crystal	symmetry	method	remark	highest-frequency Γ mode without LO–TO splitting [cm-1]
orthorhombic Ag3LiO2	Ibam	DFT-r2SCAN	without LO-TO splitting	472
rhombohedral Cu3Mg2Si	R-3m	DFT-r2SCAN	without LO-TO splitting	382